Formula & Space group & Theory & Result \\
\hline
VSbTe4 & C2/m & r2SCAN+rVV10 & ρλ product along the least favorable axis 65.5 ×10⁻¹⁶ Ω m²; current spin polarisation P -37 % \\
AgAu₆Zn₅ & Cmmm, no. 65 & r²SCAN & optical reflectivity R at 450 nm 64 %; optical reflectivity R at 550 nm 65 %; optical reflectivity R at 633 nm 82 %; optical reflectivity R at 650 nm 85 % \\